Cs₂PbTa₆Cl₁₈ (R3̄) by DFT (r2SCAN) => minimum Ta–Cl interatomic distance 2.46 angstrom, minimum Pb–Cl interatomic distance 2.92 angstrom, minimum Cs–Cl interatomic distance 3.55 angstrom
chromic bromide (CrBr₃) (R3̄), (0001) surface, top layer 3 Br, then 2 Cr, from the bulk band edges by hybrid DFT (HSE06) => surface electron affinity (EA) 4.54 eV
Cs₂NaMn(CN)₆ (P2₁/c) by DFT (r2SCAN) => net magnetization 0.073 T
Na (110) coating on Ta-terminated tungsten carbide-type TaN (101̄1) by r2SCAN+rVV10 => ideal work of separation 1.37 J m-2, min(W_sep, 2γ_metal) 0.526 J m-2, equilibrium contact angle 0 degrees, interface spacing 2.79 angstrom
Ca₂Y₄HfTiP₈ (C2/m) by DFT (PBEsol) => heat of formation -1.37 eV atom⁻¹
zinc silicon diarsenide (ZnSiAs₂) (P4̄m2), (112) surface by DFT (r2SCAN) => E_vac − E_VBM 5.16 eV
RbTlWCl6 (P-31c) by r2SCAN+U+rVV10 shifted to the HSE06 gap => calculated blueshift of the absorption onset from the bandgap 1.11 eV, direct absorption edge (α = 10 μm⁻¹) 3.29 eV, α at 589 nm (direct transitions only) 0.00 per μm, ideal solar cell efficiency for a 0.5 μm thick absorber with direct absorption only 7.6 %
MgMnZrS4 (Imma) by DFT (r2SCAN) => m_e* 0.61 m_0
Ba₃In₂MoO₉ (Immm) by hybrid DFT (HSE06) => calculated minimum direct band gap 3.00 eV, calculated SOC-corrected band gap 2.94 eV
germanium(IV) oxide (GeO₂) (P3₁21), Ptᵢ diffusion, α-quartz, +2 charge state by hybrid DFT (HSE06) => ΔE_m ([0 0 1] direction) 1.11 eV
Sr3Al2As4 (C2/c), Tm on Sr's site, site 4e at 0 0.1 0.25, in the growth that favours it most by r2SCAN+rVV10 with HSE06 band edges => energy of defect formation with the Fermi level at the gap centre 0.70 eV
Sr2Mg6RhIr (Fm-3m) by DFT (r2SCAN) => ħω_p 4.55 eV, rms electron group velocity at E_F 6.48 ×10⁵ m/s, product of electrical resistivity ρ and carrier mean free path λ 16.9 ×10⁻¹⁶ Ω m²